Calculated properties

Q: What does DFT (r2SCAN) give for ZrNbAl (space group I4/mmm)?
A: The density of states at the Fermi level is 0.90 per eV per atom.

Task: estimate the r²SCAN+rVV10 result for ScAlN2(110) [wurtzite (10-10)] deposited on AgInSe2(110).
Answer: interfacial work of separation 1.22 J/m2, minimum distance across the interface d_min 2.11 Å and interface dipole potential -1.50 eV

Task: estimate the r²SCAN+U result for ZnMnF6 (space group P-31c).
Answer: calculated bandgap energy 3.19 eV

Task: estimate the DFT (r2SCAN) result for Sr2IrSn2 (space group C2/m) (remark: metallic, and in good metals electrons carry most of the heat).
Answer: ratio of bulk modulus to shear modulus 2.16, longitudinal wave speed c_L 3.44 km s⁻¹, shear sound velocity 1.84 km s⁻¹, mean sound speed 2.05 km s⁻¹, Debye temperature θ_D 200 K and κ_L,min 0.42 W/(m·K)

Task: estimate the DFT (r2SCAN) result for SrLaCu10 (space group Pmmm).
Answer: average net Bader charge per Sr atom 1.34 e, average net Bader charge per La atom 1.48 e and average net Bader charge per Cu atom -0.28 e

Q: What does r²SCAN+D3 give for a (001) slab of Te2O5 (ditellurium pentoxide) (space group P21)?
A: The surface ionisation energy I at the semilocal level is 7.64 eV and the semilocal electron affinity χ = E_vac − E_C is 5.16 eV.

Q: What does r²SCAN with HSE06's shift give for a-Sb–Te–Se–S (53 at.% Sb, 22 at.% Te, 7 at.% Se and 18 at.% S) (remark: a learned potential made the glass; this method failed a lab check: Tauc gap, between like materials)?
A: The calculated Tauc bandgap E_g is 0.669 eV.

Task: estimate the r²SCAN+rVV10 result for Cu2OsBr6 (space group R-3).
Answer: magnetization M 0.00 μ_B/atom

Task: estimate the DFT (r2SCAN) result for Ti5Rh4Ir (space group P4/mmm).
Answer: mean atomic volume 14.8 A^3/atom

Task: estimate the r²SCAN + SOC result for BiGaRh2S6 (space group P21/m) (remark: The undoped crystal's own electrons and holes change the coefficient by 10 μV/K or more up to 10¹⁸ per cm³ at 600 K and up to 10¹⁹ at 900 K, and the second set's often at heavier doping and lower temperature too. Those values hang on the gap, and on giving electrons and holes the same relaxation time. r2SCAN usually makes a gap too narrow. HSE06 gives these bands a gap of 1.55 eV).
Answer: S_undoped(600 K) -83 uV/K and S_undoped(900 K) -52 uV/K

Task: estimate the r²SCANh result for Ga8Al8As8P7N (space group P1).
Answer: calculated bandgap energy 1.58 eV

Q: What does r²SCAN with HSE06's shift give for a-Ge–Sb–Te (21 at.% Ge, 37 at.% Sb and 42 at.% Te) (remark: a learned potential made the glass)?
A: The RI at 1550 nm is 5.275.